First-principles data

Formula	Space group	Method	Remark	net spin moment [μB/atom]
Al2NiCo	#225	SCAN	-	0.32
ZrWO4	C2/m	DFT (r2SCAN)	-	0.00
InAu	#194	DFT (r2SCAN)	-	0.00
Fe5Pt4Mn	#83	DFT (PBEsol)	doubtful	1.88
Pt3Sr2O9	#197	DFT (r2SCAN)	-	0.14
LiRb2SbCl6	#225	r²SCAN+rVV10	-	0.00
CdCs2Se2	#72	hybrid DFT (HSE06)	-	0.00
MoTlCl6	Fm-3m	r²SCAN-L	-	0.12
Au3Co4YO12	#204	r²SCAN+U	-	0.00
dehydroxylated pyrophyllite (Al2Si4O11)	-	r²SCAN+U+rVV10	-	0.00
Sr4NaF10	#12	DFT (r2SCAN)	-	0.07
Ni2BaO2	#141	DFT (r2SCAN)	-	0.40
Cr4AlSe8	#216	DFT (r2SCAN)	-	0.85
Mo2MgO4	#227	hybrid DFT (HSE06)	-	0.00
Bi2MgMnO6	R3	r²SCAN+U	-	0.00
MoCuO2	#166	DFT (r2SCAN)	-	0.00
MoSr2O5	#1	hybrid DFT (HSE06)	-	0.00
YbPu(BO3)2	R-3	DFT (r2SCAN)	-	0.40
Sc2Mn2O7	#227	r²SCAN+U	-	0.55
ZrTaFe3Co	R3m	DFT (PBEsol)	-	0.00
AuRuF6	#148	DFT (PBEsol)	-	0.37
NiAg3F6	#14	r²SCANh	-	0.10
Al3ErBaSiO3N4	#186	r²SCANh	4f moments left out	0.00
Rb3K2PuO6	C2/m	DFT (r2SCAN)	-	0.08